First-principles data

- GaCu₂Pt₂Ni [P2/m]: BEEF-vdW unit cell volume (Z = 1) 81.82 Å³
- GaHf3N5 [P21/m]: r²SCAN volume of the conventional unit cell (18 atoms) 227.2 Å³, volume per atom 12.62 Å³
- AlIn₃N₂As₂ [Cm]: PBEsol conventional cell volume 311.6 Å³, number of formula units Z 2
- ZnHF [F-43m]: PET-OMat-S (machine-learned potential) unit cell volume 123.1 Å³, number of formula units Z 4
- CsAgBrCl [P4/nmm]: r2SCAN+rVV10 cell volume 264.9 Å³, number of formula units Z 2
- CaGeB₂O₆ [R3̄]: r²SCAN unit cell volume (hexagonal axes, 30 atoms) 300.0 Å³
- ZrPd3Si5 [Imm2]: PBEsol conventional cell volume 302.6 Å³, number of atoms in the cell 18
- Hg₂PdBa [Cmcm]: r²SCAN unit cell volume (16 atoms) 415.8 Å³
- Pb2Mn3O8 [C2/m]: r2SCAN+U+rVV10 unit cell volume 337.7 Å³, number of formula units Z 2
- VCdCuO₄ [Cmcm]: PET-MAD-S 1.6 (machine-learned potential) unit cell volume (Z = 4) 350.6 Å³, volume per atom 12.52 Å³
- Hf₂CaBaO₆ [P4/mmm]: PBE unit-cell volume 144.1 Å³, number of formula units Z 1
- CuAu-ordered InAgSe₂ [P4̄m2]: PBEsol unit cell volume (Z = 1) 109.1 Å³
- SnPd₃Sc₂ [P3̄m1]: r²SCAN cell volume (12 atoms) 211.6 Å³
- Pd₂W [Immm]: r²SCAN volume of the unit cell (Z = 2) 89.39 Å³
- SiC [P3m1]: r²SCAN unit-cell volume (Z = 5) 103.3 Å³
- GaInB₂N₄ [P4̄2m]: PET-OMAD-S+D3(BJ) (machine-learned potential) unit-cell volume 72.25 Å³, number of formula units Z 1